Simulation summary

defect chalcopyrite zinc aluminum telluride by HSE06 → theoretical direct band gap 2.57 eV
BeCu3LuS4 (Pc) by HSE06 → theoretical direct band gap 2.67 eV, crystallographic density Dx 5.38 g/cm^3, energy above the lowest-energy combination of other phases 86 meV/atom
wurtzite-derived MoZn3N4 by HSE06 → theoretical direct band gap 3.56 eV
ZnInSnN3 (C222) by HSE06 → theoretical direct band gap 0.89 eV
AlInP2 (P-4m2) by r2SCANh → theoretical direct band gap 2.60 eV, crystallographic density Dx 3.70 g/cm^3, energy above the lowest-energy combination of other phases 15 meV/atom [experimental value: Al0.5In0.5P (alloy, F-43m): smallest direct gap 2.61 eV (film, 6e+17 carriers per cm³, p-type cladding layer in laser structure, photoreflectance)]
lithium digermanate (Ccc2) by r²SCAN → theoretical direct band gap 4.27 eV
InBF4 (R3m) by r²SCAN → theoretical direct band gap 4.84 eV
Tl3VO4 (P63) by HSE06 → theoretical direct band gap 3.85 eV, theoretical band gap with SOC 3.29 eV
chalcopyrite copper gallium ditelluride (I-42d) by HSE06 → theoretical direct band gap 1.39 eV [experimental value: band gap 1.23 eV (chalcopyrite)]
W2Mn3Br12 (P2/m) by r2SCAN+U+rVV10 → theoretical direct band gap 2.56 eV
LuTlSe2 (R-3m) by HSE06+D3 → theoretical direct band gap 2.46 eV, theoretical band gap with SOC 1.23 eV, crystallographic density Dx 8.36 g/cm^3, energy above the lowest-energy combination of other phases -81 meV/atom
zirconium(II) bromide (R3m) by HSE06 → theoretical direct band gap 1.90 eV
NbRbO2 (P63/mmc) by HSE06 → theoretical direct band gap 2.19 eV
indium selenide iodide (Pnma) by HSE06+D3 → theoretical direct band gap 1.68 eV, crystallographic density Dx 5.39 g/cm^3, energy above the lowest-energy combination of other phases 5 meV/atom [experimental value: InSeI (tetragonal, I41/a): density 4.69 g/cm³ (experimental density, not X-ray)]
CdBi2O4 (C2/m) by HSE06 → theoretical direct band gap 3.32 eV
Si3H3OBr7·H2O (P1) by r2SCAN+D4 → theoretical direct band gap 4.57 eV
V2MgCaO4 (R-3m) by r²SCAN → theoretical direct band gap 1.55 eV
CuSrSi2O6 (P4/m) by r²SCAN → theoretical direct band gap 1.99 eV
Np2CsO7 (Pc) by r²SCAN → theoretical direct band gap 0.54 eV
TlSbO3 (P-3) by HSE06 → theoretical direct band gap 3.62 eV
anhydrous magnesium sulfate (I-4) by HSE06 → theoretical direct band gap 7.39 eV, crystallographic density Dx 1.88 g/cm^3, energy above the lowest-energy combination of other phases 13 meV/atom [experimental value: MgSO4 (orthorhombic): density 2.93 g/cm³ (observed density)]
W9O25Cl4 (Amm2) by r²SCAN → theoretical direct band gap 2.22 eV
TlCsPo2 (I4/mcm) by HSE06 → theoretical direct band gap 1.06 eV
rock-salt silver monobromide by HSE06+D3 → theoretical direct band gap 3.93 eV, crystallographic density Dx 6.72 g/cm^3 [experimental value: density 6.47 g/cm³ (face centered cubic); AgBr (phase not stated): smallest direct gap 4.44 eV (4.2 K, exciton peak plus binding energy, optical absorption)]
V2Cs2ClF5 (Amm2) by r2SCAN+U → theoretical direct band gap 3.01 eV
Rb3ScP2 (Ibam) by r²SCAN → theoretical direct band gap 1.10 eV
KRbCs2I4 (R-3m) by r2SCAN+rVV10 → theoretical direct band gap 4.41 eV
AgRb2As (Cmcm) by r2SCAN+rVV10 → theoretical direct band gap 1.44 eV
polonium(IV) oxide (Fm-3m) by r2SCANh → theoretical direct band gap 4.19 eV, theoretical band gap with SOC 1.89 eV, crystallographic density Dx 10.00 g/cm^3, energy above the lowest-energy combination of other phases 88 meV/atom [experimental value: density 8.9 g/cm³ (cubic, 298 K)]
FeCaF6 (P-1) by r2SCAN+U → theoretical direct band gap 0.77 eV
AlLi3Rb2S4 (C222) by PBE → theoretical direct band gap 3.58 eV
Hf2KAsSe3 (P-1) by HSE06 → theoretical direct band gap 1.05 eV